According to r2SCAN meta-GGA, BaZrN2 (space group P4/nmm) has a density of 5.83 g/cm³, an energy above competing phases of -136 meV/atom and a cohesive energy of 5.86 eV/atom.
At the r2SCAN meta-GGA level, NaCl-type scandium monoselenide (+2% biaxial strain in the (001) plane) shows a density of 4.882 g/cm³, a mean distance to the nearest neighbour of 2.718 Å, a shortest distance from Sc to its first shell of neighbours of 2.718 Å, a longest distance from Sc to its first shell of neighbours of 2.785 Å and a strain normal to the (001) plane of -0.451 %.
At the r2SCAN+rVV10 level, amorphous Zn38Ga35In27 oxide (remark: a learned potential made the glass) shows a density of 5.81 g/cm³.
According to r2SCAN meta-GGA, Zr5Al4 (space group P63/mcm, #193) (remark: elastically unstable) has a density of 5.24 g/cm³.
At the r2SCAN meta-GGA level, scheelite-type cesium pertechnetate shows a density of 3.83 g/cm³.
According to r2SCAN+rVV10, Zn3AlAs3 (space group P2/m, #10) has a density of 5.10 g/cm³, an energy above competing phases of 56 meV/atom and a cohesive energy of 2.83 eV/atom.
According to r2SCAN+rVV10, Si28.3Ti5O66.7 glass (remark: a learned potential made the glass) has a density of 2.344 g/cm³, a Young's modulus of 60.740 GPa, a mean coordination of the cations of 4.040, a mean bond length of 1.651 Å and a formation energy of -3.007 eV/atom.
At the r2SCAN+rVV10 level, B2 CaCd shows a density of 4.64 g/cm³, a cohesive energy of 2.14 eV/atom and a states at Fermi level of 0.583 per eV per atom.
According to r2SCAN meta-GGA, Ti6Ni7Ga16N (space group Fm-3m, #225) has a density of 7.53 g/cm³, a cohesive energy of 4.23 eV/atom and a states at Fermi level of 0.402 per eV per atom.
According to r2SCAN meta-GGA, La6Rh5 (space group P-31m, #162) has a density of 7.56 g/cm³, an energy above competing phases of 2 meV/atom, a cohesive energy of 5.38 eV/atom and a states at Fermi level of 0.44 per eV per atom.
At the r2SCAN meta-GGA level, Co7Pt (space group Fm-3m, #225) shows a density of 10.93 g/cm³, a cohesive energy of 4.83 eV/atom and a states at Fermi level of 0.80 per eV per atom.
According to r2SCAN+rVV10, GeTeSe glass (atomic ratio Ge:Te:Se = 13:32:55) (remark: a learned potential made the glass) has a density of 4.81 g/cm³.
At the DFT (PBEsol) level, AuNiS2 (space group P2/c, #13) shows a density of 8.089 g/cm³, a mean distance to the nearest neighbour of 2.267 Å, a lattice constant a of 6.777 Å, a lattice constant b of 3.356 Å, a lattice constant c of 5.815 Å and a β of the conventional cell of 96.84 °.
At the r2SCAN meta-GGA level, double perovskite Ba2ScNbO6 (space group Fm-3m) shows a density of 6.04 g/cm³, an energy above competing phases of -88 meV/atom and a cohesive energy of 6.58 eV/atom.
According to r2SCAN meta-GGA, non-crystalline CoNiHfTa (atomic ratio Co:Ni:Hf:Ta = 49:27:16:8) (remark: a learned potential made the glass) has a density of 11.3 g/cm³.
At the r2SCAN meta-GGA level, Mg7Ge9O24 (space group P2) shows a density of 4.48 g/cm³, an energy above competing phases of 50 meV/atom and a cohesive energy of 5.09 eV/atom.
According to r2SCAN+U, FeIrO4 (space group P2/c) has a density of 8.27 g/cm³.
At the r2SCAN+U level, Na3SrCrW2ReO12 (space group P1) shows a density of 6.91 g/cm³ and an energy above competing phases of 50 meV/atom.
According to r2SCAN meta-GGA, LaScS2 (space group R-3m, #166) has a density of 4.828 g/cm³, a mean distance to the nearest neighbour of 2.708 Å, a lattice constant a of 3.857 Å, a lattice constant c of 19.86 Å and a mean distance from the Sc site to its 6 nearest neighbours of 2.635 Å.
According to r2SCAN+U, W2O5 (space group Pmma) has a density of 7.91 g/cm³, an energy above competing phases of 58 meV/atom and a states at Fermi level of 0.10 per eV per atom.
At the r2SCAN meta-GGA level, SrRu2Si (space group I4/mmm, #139) shows a density of 6.70 g/cm³, an energy above competing phases of 392 meV/atom, a cohesive energy of 4.86 eV/atom and a states at Fermi level of 0.67 per eV per atom.
According to r2SCAN meta-GGA, AuIr5S8 (space group F-43m, #216) has a density of 9.49 g/cm³.
According to r2SCAN meta-GGA, Co23B6 (space group Fm-3m, #225) has a density of 8.48 g/cm³, a cohesive energy of 5.09 eV/atom and a states at Fermi level of 0.76 per eV per atom.
At the r2SCAN meta-GGA level, Hf3ScTi4P4 (space group I4mm, #107) shows a density of 7.701 g/cm³, a mean distance to the nearest neighbour of 2.627 Å, a lattice constant a of 5.175 Å, a lattice constant c of 14.42 Å, a mean distance from Sc to its 5 nearest neighbours of 2.715 Å and a mean distance from Hf to its 5 nearest neighbours of 2.714 Å.